{"formula": "TiMo₅", "sg": "Cmmm, no. 65", "xc": "PET-OMat-S (machine-learned potential)", "unit cell volume (Z = 2) [Å³]": 189.0}
{"formula": "RbInO2", "sg": "R3m", "xc": "HSEsol", "unit cell volume (hexagonal axes, Z = 3) [Å³]": 181.3}
{"formula": "TiTaAu", "sg": "P4/nmm, no. 129", "xc": "SevenNet-0 (machine-learned potential)", "unit cell volume [Å³]": 105.6, "number of atoms in the cell": 6}
{"formula": "Al₅As₄Sb", "sg": "I4̄m2, no. 119", "xc": "MS1", "unit cell volume [Å³]": 489.2, "number of formula units Z": 2}
{"formula": "BaPd₄Se₆", "sg": "C2/m, no. 12", "xc": "r²SCAN", "unit cell volume [Å³]": 543.4, "number of atoms in the cell": 22, "volume per atom [Å³]": 24.70}
{"formula": "ordered AuGaSe₁.₅S₀.₅", "sg": "Cm, no. 8", "xc": "rVV10", "unit cell volume [Å³]": 422.0, "number of atoms in the cell": 16}
{"formula": "ZrPtS₄", "sg": "P2/m, no. 10", "xc": "MACE-MPA-0+D3(BJ) (machine-learned potential)", "unit cell volume [Å³]": 121.7, "number of formula units Z": 1}
{"formula": "Ni₆Si₂B", "sg": "P6̄2m, no. 189", "xc": "r²SCAN", "unit cell volume [Å³]": 90.00, "number of atoms in the cell": 9}
{"formula": "Sc₅Ga₃", "sg": "P6₃/mcm, no. 193", "xc": "PET-OMATPES (a learned potential that was trained on r²SCAN), at its own relaxed structure and not DFT's", "unit cell volume [Å³]": 337.0, "number of formula units Z": 2}
{"formula": "Sc2PtCu2", "sg": "I4/mmm", "xc": "HISS", "unit cell volume (Z = 2) [Å³]": 162.0}
{"formula": "La₄IrSbSe₂", "sg": "I4/mmm, no. 139", "xc": "GGA-PBE", "unit cell volume [Å³]": 485.0, "number of atoms in the cell": 16}
{"formula": "BaCuIn₃", "sg": "Pm3̄m, no. 221", "xc": "GGA-PBEsol", "unit cell volume [Å³]": 134.9, "number of atoms in the cell": 5}
{"formula": "rock-salt MgO", "xc": "PBE+D3(BJ)", "unit cell volume (8 atoms) [Å³]": 76.72, "volume per atom [Å³]": 9.590}
{"formula": "cubic K₂SnCl₆", "xc": "PET-MAD-S 1.6 (machine-learned potential)", "unit cell volume (Z = 4) [Å³]": 1001}
{"formula": "CsCl-type PdMg", "sg": "Pm-3m", "xc": "EAM (force field)", "unit cell volume [Å³]": 35.90, "number of atoms in the cell": 2, "volume per atom [Å³]": 17.95}
{"formula": "ScPdCoGa", "sg": "F4̄3m, no. 216", "xc": "WC", "remark": "not the ground state", "unit cell volume (Z = 4) [Å³]": 230.0}
{"formula": "MgNb₂S₄", "sg": "Pnnm, no. 58", "xc": "HSE", "unit cell volume (14 atoms) [Å³]": 248.5}
{"formula": "ordered Ba₀.₅Ca₀.₅TiO₃", "sg": "I4̄2m, no. 121", "xc": "PET-MAD-S 1.6 (machine-learned potential)", "unit cell volume (20 atoms) [Å³]": 240.8, "volume per atom [Å³]": 12.04}
{"formula": "TaV₂Mn", "sg": "Immm, no. 71", "xc": "r²SCAN", "unit cell volume [Å³]": 109.6, "number of atoms in the cell": 8}
{"formula": "ZnAl₂Te₄", "sg": "I4̄2m, no. 121", "xc": "HSE06+D3", "unit cell volume (14 atoms) [Å³]": 404.3}
{"formula": "AuCuFe₂Sb₂", "sg": "P4̄m2, no. 115", "xc": "GGA-PBE", "unit cell volume (6 atoms) [Å³]": 102.6, "volume per atom [Å³]": 17.09}
{"formula": "NbWO4", "sg": "Pm", "xc": "rVV10", "unit cell volume (6 atoms) [Å³]": 72.92}
{"formula": "MgSnO₂", "sg": "Pmmn, no. 59", "xc": "GGA-PBEsol", "unit cell volume (Z = 2) [Å³]": 112.6, "volume per atom [Å³]": 14.08}
{"formula": "La₄Cu₃Sb₈", "sg": "I4̄2m, no. 121", "xc": "r²SCAN+rVV10", "unit cell volume (Z = 2) [Å³]": 783.6, "volume per atom [Å³]": 26.12}